Calculated properties

crystal  space group  method  bulk modulus B [GPa]
Y2ScZn6  P6/mmm  r²SCAN  77
Ca2YCu4Ge4  Immm  r²SCAN  88